Computed values

Pd2Pt2Cu (space group Immm, orthorhombic) / r2SCAN meta-GGA / plasma frequency 4.75 eV / √⟨v_F²⟩ 3.14 ×10⁵ m/s / ρλ 8.96 ×10⁻¹⁶ Ω m² / smallest principal plasma frequency 3.53 eV / maximum Drude plasma frequency 5.89 eV / best-axis ρλ 6.24 ×10⁻¹⁶ Ω m²
Li5In4 (space group P-3m1, trigonal) / r2SCAN meta-GGA / plasma frequency 4.48 eV / √⟨v_F²⟩ 9.91 ×10⁵ m/s / ρλ 25.0 ×10⁻¹⁶ Ω m² / smallest principal plasma frequency 4.47 eV / maximum Drude plasma frequency 4.50 eV / best-axis ρλ 24.9 ×10⁻¹⁶ Ω m²
Sr3Pd3Zn (space group Cmcm) / r2SCAN meta-GGA / plasma frequency 3.19 eV / √⟨v_F²⟩ 4.95 ×10⁵ m/s / ρλ 25.2 ×10⁻¹⁶ Ω m² / smallest principal plasma frequency 3.01 eV / maximum Drude plasma frequency 3.45 eV / best-axis ρλ 23.0 ×10⁻¹⁶ Ω m²
NbGa2 (space group I4_1/amd, tetragonal) / r2SCAN meta-GGA / plasma frequency 2.53 eV / √⟨v_F²⟩ 3.34 ×10⁵ m/s / ρλ 28.2 ×10⁻¹⁶ Ω m² / smallest principal plasma frequency 1.89 eV / maximum Drude plasma frequency 2.80 eV / best-axis ρλ 24.2 ×10⁻¹⁶ Ω m²